## a-Hf₀.₅₅Al₀.₄₅Ox
r2SCAN+rVV10 results
remark: a learned potential made the glass
mean Born charge (Al): 2.99 e
mean Born charge (Hf): 4.84 e
mean Born charge (O): -2.25 e

## a-Hf₀.₅₉La₀.₃₂Sr₀.₀₉Ox
r2SCAN+rVV10 results
remark: a learned potential made the glass
mean Born charge (Hf): 4.76 e
mean Born charge (La): 4.19 e
mean Born charge (O): -2.50 e
mean Born charge (Sr): 2.57 e

## a-Si₀.₇₁P₀.₁₅Zr₀.₁₄Ox
r2SCAN+rVV10 results
remark: a learned potential made the glass
mean Born charge (O): -1.72 e
mean Born charge (P): 3.61 e
mean Born charge (Si): 3.36 e
mean Born charge (Zr): 4.48 e

## a-La₀.₅₉Hf₀.₃₁Pb₀.₀₅Te₀.₀₅Ox
r2SCAN+rVV10 results
remark: a learned potential made the glass
mean Born charge (Hf): 4.79 e
mean Born charge (La): 4.15 e
mean Born charge (O): -2.57 e
mean Born charge (Pb): 2.75 e
mean Born charge (Te): 3.71 e